Simulation summary

langasite-type TaAl3Sr3Si2O14, neutral vacancy on the silicon sublattice (V_Si), Si-rich
functional: r²SCAN
change in net magnetic moment: 0.0 μ_B

Ta2Mn4O9 (P-3c1), neutral vacancy on the manganese sublattice (V_Mn), 4d (1/3, 2/3, z) with z = 0.3, Mn-rich chemical potentials
functional: r2SCAN+U
change in net magnetic moment: 3 μ_B